DFT results

Formula & Symmetry & Method & Spectral reflectance R(λ) at 450 nm [%] & Spectral reflectance R(λ) at 550 nm [%] & Spectral reflectance R(λ) at 633 nm [%] & Spectral reflectance R(λ) at 650 nm [%] \\
\hline
La$_{2}$Au$_{3}$Zn & Fmmm & DFT (r2SCAN) & 52 & 58 & 72 & 73 \\
SrPd$_{2}$Au & R-3m & DFT (r2SCAN) & 52 & 56 & 58 & 58 \\
Sc$_{2}$MgSn$_{2}$ & P4/mbm & DFT (r2SCAN) & 48 & 52 & 51 & 51 \\
NbCo & Cmcm & DFT (r2SCAN) & 58 & 58 & 57 & 56 \\
Pd3Ag2S & P4132 & DFT (r2SCAN) & 41 & 43 & 41 & 41 \\
ZrVAl & P4mm & DFT (r2SCAN) & 53 & 53 & 57 & 57 \\
Ba$_{2}$PtGe & P2$_{1}$/m & DFT (r2SCAN) & 39 & 40 & 38 & 39 \\
Sc$_{2}$Pd$_{5}$Ag & Pbam & DFT (r2SCAN) & 69 & 61 & 56 & 56 \\
Sc$_{2}$Pd$_{4}$GaAl & P4/mmm & DFT (r2SCAN) & 33 & 32 & 58 & 63 \\
Rh$_{5}$In$_{2}$As & Pbam & DFT (r2SCAN) & 53 & 60 & 64 & 64 \\
LaMg$_{6}$Cu$_{2}$ & P4/mmm & DFT (r2SCAN) & 77 & 79 & 76 & 76 \\
NbCoNi$_{4}$ & F-43m & DFT (r2SCAN) & 56 & 60 & 64 & 65 \\